DFT results

Zn4S2SeTe (Cm) by PBEsol → volume 22.0 Å³/atom
tetragonal ordered SrAu₂In₁.₅Ga₀.₅ (P4̄m2) by r2SCAN → plasma frequency 4.98 eV, rms Fermi velocity 7.37 ×10⁵ m/s, resistivity times mean free path 15.0 ×10⁻¹⁶ Ω m², lowest plasma frequency 3.29 eV, highest plasma frequency 5.64 eV, resistivity times mean free path along best axis 11.6 ×10⁻¹⁶ Ω m²
monoclinic C₁₂H₉Cl₂CuN₃S (Cc) by r2SCAN+rVV10 shifted to the HSE06 gap → refractive index at 589 nm (at 37° from c) 2.03, refractive index at 589 nm (along b) 2.20, refractive index at 589 nm (at 11° from a) 2.32
orthorhombic Mg₃Rb₄H₁₀ (Cmce), Sr replacing Rb, site 8f at 0 0.04 0.36 by r2SCAN with HSE06 band edges (remark: further charges may be stable) → unpaired electrons (charge +1) 0.00, unpaired electrons (charge 0) 1
LaNb3O9 (P21/m), holes by r2SCAN + spin-orbit coupling (remark: The holes are so heavy that they may hop rather than move in bands, which the calculation assumes) → Seebeck coefficient at 600 K (doping 1e+18 per cm³) 841 μV/K, Seebeck coefficient at 600 K (doping 1e+19 per cm³) 642 μV/K, Seebeck coefficient at 600 K (doping 1e+20 per cm³) 444 μV/K, Seebeck coefficient at 600 K (doping 1e+21 per cm³) 248 μV/K
hexagonal In₃AuCa₃Si₂ (P6̄2m) by r2SCAN → states at Fermi level with spin-orbit coupling 0.15 per eV per atom
rhombohedral Be₈Al₂SiO₁₄BF (R3m) by r2SCAN → volume 8.2 Å³/atom
IrSb on amorphous Al2O3 by r2SCAN with HSE06 band edges (remark: a learned potential made the glass; doubtful) → hole barrier 3.75 eV
monoclinic IGZO (InGaZnO₄) (P2/m), defect pair of Si replacing Ga and a vacant O site, an ordered alloy by PBE0 → transition level above valence band (+3/+1) 2.64 eV
rhombohedral magnesium nitride (Mg₃N₂) (R3̄c), +0.5% uniaxial strain along [0001] by r2SCAN → lowest optical phonon at the zone centre (negative if imaginary) 230.9 cm⁻¹, mean lattice thermal conductivity at 300 K 16.74 W/(m K), lattice thermal conductivity across the c axis at 300 K 16.26 W/(m K), lattice thermal conductivity along the c axis at 300 K 17.71 W/(m K), mean lattice thermal conductivity at 300 K with a single isotope of each element 17.55 W/(m K)
In4AlP5 (Imm2) by GFN1-xTB (tight binding) → volume 25.3 Å³/atom
L21 AlPd₂Sc by r2SCAN → mean phonon frequency (Sc) 222 cm-1, mean phonon frequency (Pd) 95 cm-1, mean phonon frequency (Al) 232 cm-1
delafossite copper indium oxide (R3̄m) by PBEsol → elastic Debye temperature 336.6 K, elastic constant C11 180.2 GPa, elastic constant C12 79.08 GPa, elastic constant C13 110.6 GPa, elastic constant C33 343.5 GPa, elastic constant C44 17.85 GPa
monoclinic Ta₉Ir₅O₃₀ (C2) by r2SCANh → volume 11.4 Å³/atom
monoclinic CoAgF₅ (C2/c), at 300 K by r2SCAN+U → lattice thermal conductivity (a) 2.3 W/(m K), lattice thermal conductivity (b) 2.2 W/(m K), lattice thermal conductivity (c) 2.2 W/(m K)
monoclinic hafnia, defect pair of N replacing O and Ta replacing Hf by HSE06 (remark: N_O–Ta_Hf(+6) has rearranged away from the named sites; N_O–Ta_Hf(+6) may not be converged) → net spin moment (charge +6) 0 μB
SrCuScTe2S (Cmcm), (130) surface, ending in Cu over SrS by r2SCAN → tensile surface stress averaged over directions 0.7 N/m
tetragonal Al₂InRh₅Y₂ (P4/mbm) by r2SCAN → nearest neighbours (Rh–Al) 2.44 Å, nearest neighbours (Rh–In) 2.80 Å, nearest neighbours (Y–Al) 2.84 Å
orthorhombic Pt₂Ir₂La₅ (Cmce) by r2SCAN → colour CIELAB (L*) 76, colour CIELAB (a*) 4, colour CIELAB (b*) 3, colour CIELAB (C*) 5
B1 zinc(II) oxide, (311) slab, outermost layer a half-occupied layer of O, subsurface Zn by r2SCAN → surface energy 1.18 J/m2
tetragonal Zn₂RhMn (I4/mmm) by r2SCAN → permittivity at 633 nm (ε1) 6.6, permittivity at 633 nm (ε2) 19
La4RhTe3 (P2/c) by r2SCAN+rVV10 → plasma frequency 1.22 eV, rms Fermi velocity 1.81 ×10⁵ m/s, resistivity times mean free path 66.5 ×10⁻¹⁶ Ω m², lowest plasma frequency 1.09 eV, highest plasma frequency 1.30 eV, resistivity times mean free path along best axis 61.4 ×10⁻¹⁶ Ω m²
tetragonal CdBaCl₄ (P4/nbm) by r2SCAN+rVV10 → electron density of states mass 0.54 m_e, effective density of conduction states at 300 K 9.9e+18 per cm³, distance to the next conduction band 1.09 eV, hole mass 7.1 m_e, hole density of states mass 20 m_e, effective density of valence states at 300 K 2.3e+21 per cm³
trigonal ordered Ba₀.₅Sr₀.₅CaSiO₄ (P3̄) by r2SCAN → shear modulus 30 GPa, Young's modulus 79 GPa
Fr4CaMg3F12 (R-3m) by r2SCAN shifted to the HSE06 gap + spin-orbit coupling → onset of direct absorption at 1 per μm 8.20 eV, calculated onset above band gap 0.06 eV, onset of direct absorption at 10 per μm 9.15 eV, direct absorption at 589 nm 0.00 per μm, efficiency of an ideal solar cell 0.5 μm thick by direct absorption 0.0 %
HgSe (Pmmn) by HSE06 → calculated band gap 0.45 eV; vs measured: HgSe (F-43m): band gap = 0.0 eV (zero-gap material)
trigonal Hf₄CAs₂N (P3̄m1) by r2SCAN → highest NQR line (N) 0.212 MHz
NaAlGe5 (P1) by r2SCAN+rVV10 → shear modulus 37 GPa, Young's modulus 92 GPa
orthorhombic Al₄AuPtSr₂ (Amm2) by r2SCAN → mean Bader charge (Sr) 1.35 e, mean Bader charge (Pt) -3.90 e, mean Bader charge (Au) -3.29 e, mean Bader charge (Al) 1.12 e
orthorhombic Be₂ZnO₃ (Cmc2₁), (010) slab by r2SCAN → surface ionization energy 6.75 eV
tetragonal iron(III) antimonate (FeSbO₄) (I4₁md) by r2SCAN+U with spin-orbit coupling → canting angle 0.00 °, weak moment per magnetic atom 0.000 μB
tetragonal La₂SiO₃S₂ (I4/m) by r2SCAN+U, at the ground state's structure → estimated depth of Ce³⁺'s 5d level below the conduction band 0.27 eV